Simulation summary

crystal & space group & method & result \\
\hline
NaAuClI & Pmm2 & MACE-MPA-0+D3(BJ) (machine-learned potential) & unit cell volume (Z = 1) 108.0 Å³ \\
PbLa2ZrO6 & I-42m & PBEsol & unit cell volume (Z = 2) 325.9 Å³ \\
Hf4CoGa & P4/mcc & PBEsol & unit cell volume 219.7 Å³; number of atoms in the cell 12 \\
Nd2Ni2Al & Immm & r²SCAN & unit cell volume (10 atoms) 200.1 Å³ \\
PdRh5Te8 & F-43m, #216 & r²SCAN & unit cell volume 1341 Å³; number of formula units Z 4 \\
Hf3ScTi4P4 & I4mm, #107 & r2SCAN+SOC & unit cell volume 385.8 Å³; number of formula units Z 2 \\
CuSnO2 & P4mm, #99 & rev-vdW-DF2 & unit cell volume (4 atoms) 62.17 Å³ \\
Ca2SeTe & P-6m2, #187 & r²SCAN & unit cell volume 118.7 Å³; number of formula units Z 1 \\
Ti4MgSiC2 & P-6m2, #187 & HSE06 & unit cell volume 111.6 Å³; number of atoms in the cell 8 \\
Ca3CdPb2 & P-3m1, #164 & PBE & unit cell volume 177.9 Å³; number of formula units Z 1 \\
Mg3WN4 & Pmn2_1, #31 & HSE06 & unit cell volume 205.1 Å³; number of formula units Z 2; volume per atom 12.82 Å³ \\
ScGaAl2N4 & P4mm, #99 & SevenNet-l3i5 (machine-learned potential) & unit cell volume 77.04 Å³; number of atoms in the cell 8 \\
Ti3NbC2N2 & R-3m & optPBE-vdW & unit cell volume (hexagonal axes) 246.6 Å³; number of formula units Z 3 \\
MgGaAlS4 & P4_122, #91 & HSEsol & unit cell volume (28 atoms) 512.4 Å³ \\
H4SnNI3 & R3, #146 & MACE-MPA-0 (machine-learned potential) & unit cell volume (hexagonal axes) 766.0 Å³; number of atoms in the cell 27 \\
Ba2ScBiPb2O9 & Cmmm, #65 & r²SCAN & unit cell volume 450.4 Å³; number of formula units Z 2 \\